Q: What does r²SCAN+rVV10 give for MoCuO4 (No. 15)?
A: The mean distance between the copper site and the 4 closest atoms is 1.926 Å.